Crystal & Symmetry & System & Functional & Remark & Result \\
\hline
Ru$_3$HfSc$_2$Si$_3$ & Amm2, orthorhombic & - & r2SCAN & - & formation energy -0.98 eV per atom \\
FeMn$_4$ & I4/m, tetragonal & - & r2SCAN & - & net magnetic moment 1.30 μB per atom \\
CoFe$_2$Ge & P4/mmm, tetragonal & (100)-plane biaxial strain: +1%, cell clamped out of plane & PET-OMat-S (machine-learned potential) & - & lowest optical phonon at the zone centre (negative if imaginary) 142.7 cm⁻¹ \\
Ba2Ce(CO3)3F & P21/m & - & r2SCAN+U & - & elastic constant (C44) 38.9 GPa; elastic constant (C55) 25.9 GPa; elastic constant (C66) 28.0 GPa; elastic constant (C15) -7.6 GPa; elastic constant (C25) -4.9 GPa; elastic constant (C35) -2.9 GPa \\
Mo$_6$CaSe$_4$S$_4$ & P1, triclinic & - & r2SCAN & - & formation energy -0.94 eV per atom \\
Al$_3$ZnLa$_3$Ge$_2$ & P$\bar{6}$2m, hexagonal & - & r2SCAN & - & bulk modulus 71 GPa \\
In$_3$Hf on HfSiO$_4$ & - & - & r2SCAN with HSE06 band edges & a learned potential made the glass; doubtful & hole barrier 4.51 eV \\
Ra$_2$Ag$_5$CmS$_6$ & C2/m, monoclinic & - & HSE06 & - & computed least direct gap 2.25 eV; computed band gap with spin-orbit coupling 2.24 eV \\
CdLi$_3$Si & Cmcm, orthorhombic & - & r2SCAN & - & field gradient Vzz (Cd) 5.94 ×10²¹ V/m²; field gradient's asymmetry (Cd) 0.91; field gradient Vzz (Si) -0.97 ×10²¹ V/m²; field gradient's asymmetry (Si) 0.85 \\
ZnPbSe$_2$ & - & 2D sheet & mBEEF & doubtful & ionization potential 3.28 eV \\
Ni$_{10}$GeB$_3$ & Fm$\bar{3}$m, cubic & - & r2SCAN & - & interband ε2 (0.5 eV) 86; interband ε2 (0.75 eV) 65; interband ε2 (1 eV) 59; interband ε2 (1.25 eV) 38; interband ε2 (1.5 eV) 24; interband ε2 (2 eV) 22 \\
Ni2RhPt & P4/mmm & - & r2SCAN & - & mean Bader charge (Ni) 0.31 e; mean Bader charge (Rh) -0.20 e; mean Bader charge (Pt) -0.42 e \\